At the B3PW91 level, BaEuH₂Cl₂ (Imma) (remark: doubtful: it includes the strain energy of another functional's geometry) shows a formation energy referenced to the P4/nmm phases of EuHCl and BaHCl of 12.96 meV/atom.